According to r2SCAN with spin–orbit coupling, PbHfS3 (space group Pnma, No. 62) has a undoped conductivity over relaxation time (900 K) of 0.00044 ×10¹⁸ per Ω m s.
At the r2SCAN with spin–orbit coupling level, Ge4TeSe3 (space group Pmn21) (remark: The undoped crystal's own electrons and holes change the coefficient by 10 μV/K or more up to 10¹⁸ per cm³ at 600 K and up to 10¹⁹ at 900 K, and the second set's often at heavier doping and lower temperature too. Those values hang on the gap, and on giving electrons and holes the same relaxation time. r2SCAN usually makes a gap too narrow. HSE06 gives these bands a gap of 0.81 eV) shows a undoped conductivity over relaxation time (300 K) of 1.6e-05 ×10¹⁸ per Ω m s, a undoped conductivity over relaxation time (600 K) of 0.024 ×10¹⁸ per Ω m s and a undoped conductivity over relaxation time (900 K) of 0.37 ×10¹⁸ per Ω m s.
At the r2SCAN with spin–orbit coupling level, Sr2Sb2O2Se3 (space group C2/m) (remark: The undoped crystal's own electrons and holes change the coefficient by 10 μV/K or more up to 10¹⁸ per cm³ at 900 K, and the second set's often at heavier doping and lower temperature too. Those values hang on the gap, and on giving electrons and holes the same relaxation time. r2SCAN usually makes a gap too narrow. HSE06 gives these bands a gap of 1.12 eV) shows a undoped conductivity over relaxation time (best conducting, 600 K) of 0.0018 ×10¹⁸ per Ω m s, a undoped conductivity over relaxation time (best conducting, 900 K) of 0.062 ×10¹⁸ per Ω m s, a undoped conductivity over relaxation time (second, 600 K) of 0.0017 ×10¹⁸ per Ω m s, a undoped conductivity over relaxation time (second, 900 K) of 0.058 ×10¹⁸ per Ω m s, a undoped conductivity over relaxation time (third, 600 K) of 0.00016 ×10¹⁸ per Ω m s and a undoped conductivity over relaxation time (third, 900 K) of 0.0057 ×10¹⁸ per Ω m s.
According to HSE06 with spin–orbit coupling, ruthenium diboride (RuB2) (space group Pmmn, No. 59) has a undoped conductivity over relaxation time (c, 300 K) of 240 ×10¹⁸ per Ω m s, a undoped conductivity over relaxation time (c, 600 K) of 240 ×10¹⁸ per Ω m s and a undoped conductivity over relaxation time (c, 900 K) of 240 ×10¹⁸ per Ω m s.
At the r2SCAN with spin–orbit coupling level, beta-tungsten diphosphide (remark: The undoped crystal's own electrons and holes change the coefficient by 10 μV/K or more up to 10²¹ per cm³ at 300 K, up to 10²¹ at 600 K and up to 10²¹ at 900 K, and the second set's often at heavier doping and lower temperature too. Those values hang on the overlap, and on giving electrons and holes the same relaxation time. r2SCAN can close a real gap. HSE06 gives these bands no gap) shows a undoped conductivity over relaxation time (c, 300 K) of 140 ×10¹⁸ per Ω m s, a undoped conductivity over relaxation time (c, 600 K) of 140 ×10¹⁸ per Ω m s and a undoped conductivity over relaxation time (c, 900 K) of 140 ×10¹⁸ per Ω m s.
At the r2SCAN with spin–orbit coupling level, zirconium trisulfide (ZrS3) (space group Cmcm, No. 63) (remark: The undoped crystal's own electrons and holes change the coefficient by 10 μV/K or more up to 10¹⁸ per cm³ at 900 K, and the second set's often at heavier doping and lower temperature too. Those values hang on the gap, and on giving electrons and holes the same relaxation time. r2SCAN usually makes a gap too narrow. HSE06 gives these bands a gap of 1.82 eV) shows a undoped conductivity over relaxation time (900 K) of 0.0037 ×10¹⁸ per Ω m s.
According to r2SCAN with spin–orbit coupling, Bi2SnSe4 (space group R-3m, No. 166) (remark: The undoped crystal's own electrons and holes change the coefficient by 10 μV/K or more up to 10¹⁹ per cm³ at 300 K, up to 10²⁰ at 600 K and up to 10²⁰ at 900 K, and the second set's often at heavier doping and lower temperature too. Those values hang on the gap, and on giving electrons and holes the same relaxation time. r2SCAN usually makes a gap too narrow. HSE06 gives these bands a gap of 0.20 eV) has a undoped conductivity over relaxation time (300 K) of 0.24 ×10¹⁸ per Ω m s, a undoped conductivity over relaxation time (600 K) of 1.7 ×10¹⁸ per Ω m s and a undoped conductivity over relaxation time (900 K) of 4.2 ×10¹⁸ per Ω m s.
According to r2SCAN with spin–orbit coupling, NaBaBi (space group P-62m, No. 189) (remark: The undoped crystal's own electrons and holes change the coefficient by 10 μV/K or more up to 10¹⁸ per cm³ at 600 K and up to 10¹⁹ at 900 K, and the second set's often at heavier doping and lower temperature too. Those values, of which some even have their sign reversed, hang on the gap, and on giving electrons and holes the same relaxation time. r2SCAN usually makes a gap too narrow. HSE06 gives these bands a gap of 0.47 eV) has a undoped conductivity over relaxation time (300 K) of 1.6e-05 ×10¹⁸ per Ω m s, a undoped conductivity over relaxation time (600 K) of 0.0098 ×10¹⁸ per Ω m s and a undoped conductivity over relaxation time (900 K) of 0.12 ×10¹⁸ per Ω m s.
At the r2SCAN with spin–orbit coupling level, AgCuTiTe3 (space group C2/m, No. 12) (remark: The undoped crystal's own electrons and holes change the coefficient by 10 μV/K or more up to 10¹⁹ per cm³ at 300 K, up to 10²⁰ at 600 K and up to 10²⁰ at 900 K, and the second set's often at heavier doping and lower temperature too. Those values hang on the gap, and on giving electrons and holes the same relaxation time. r2SCAN usually makes a gap too narrow. HSE06 gives these bands a gap of 0.46 eV) shows a undoped conductivity over relaxation time (third, 300 K) of 0.27 ×10¹⁸ per Ω m s, a undoped conductivity over relaxation time (third, 600 K) of 1.8 ×10¹⁸ per Ω m s and a undoped conductivity over relaxation time (third, 900 K) of 3.8 ×10¹⁸ per Ω m s.
At the HSE06 with spin–orbit coupling level, low-temperature monoclinic barium bismuthate (space group P21/c, No. 14) shows a undoped conductivity over relaxation time (600 K) of 0.033 ×10¹⁸ per Ω m s and a undoped conductivity over relaxation time (900 K) of 0.41 ×10¹⁸ per Ω m s.
At the r2SCAN with spin–orbit coupling level, ScNbNi2Sn2 (space group R3m) (remark: The undoped crystal's own electrons and holes change the coefficient by 10 μV/K or more up to 10¹⁹ per cm³ at 600 K and up to 10²⁰ at 900 K, and the second set's often at heavier doping and lower temperature too. Those values, of which some even have their sign reversed, hang on the gap, and on giving electrons and holes the same relaxation time. HSE06 gives these bands a gap of 0.60 eV) shows a undoped conductivity over relaxation time (a, 300 K) of 0.00032 ×10¹⁸ per Ω m s, a undoped conductivity over relaxation time (a, 600 K) of 0.13 ×10¹⁸ per Ω m s, a undoped conductivity over relaxation time (a, 900 K) of 1.1 ×10¹⁸ per Ω m s, a undoped conductivity over relaxation time (c, 300 K) of 0.00019 ×10¹⁸ per Ω m s, a undoped conductivity over relaxation time (c, 600 K) of 0.072 ×10¹⁸ per Ω m s and a undoped conductivity over relaxation time (c, 900 K) of 0.64 ×10¹⁸ per Ω m s.